CaGa2As2(20-25)/rhombohedral InSe(0001)
functional: r2SCAN+rVV10
interfacial work of separation: 0.28 J m⁻²
shortest interfacial contact distance: 2.64 Å

SrSn(010)/InSe(0001) (P63/mmc)
functional: r2SCAN+rVV10
remark: this method failed a lab check: work of separation
interfacial work of separation: 0.73 J m⁻²

Sn(110)/AlF3(0001)
functional: r2SCAN+rVV10
remark: this method failed a lab check: work of separation
interfacial work of separation: 0.357 J m⁻²

Hf(0001)/LiCl(001) (rock salt type) interface
functional: r2SCAN+rVV10
remark: this method failed a lab check: a work of adhesion's change between two substrates
interfacial work of separation: 0.44 J m⁻²
adhesion work (no more than twice the surface energy of the metal): 0.44 J m⁻²
equilibrium wetting angle θeq: 143 deg

Pnma LaGaO3(100) on F-43m BP(110)
functional: r2SCAN+rVV10
interfacial work of separation: 2.11 J m⁻²
shortest interfacial contact distance: 1.46 Å
potential step due to the interface dipole: -1.58 eV

Cu3Au(111)/Pt2Si(101)
functional: r2SCAN+rVV10
interfacial work of separation: 2.58 J m⁻²
shortest interfacial contact distance: 2.47 Å
work function difference (Cu3Au minus Pt2Si): -0.0989 eV

P-6m2 WN(10-10) on P4/mmm MnPt(001)
functional: r2SCAN+rVV10
interfacial work of separation: 2.87 J m⁻²
shortest interfacial contact distance: 2.17 Å
work function difference (WN minus MnPt): 0.54 eV

P4/nmm SmSF(001) on Pa-3 PtP2(100)
functional: r2SCAN+rVV10
interfacial work of separation: 1.77 J m⁻²
shortest interfacial contact distance: 2.56 Å
potential step due to the interface dipole: -0.86 eV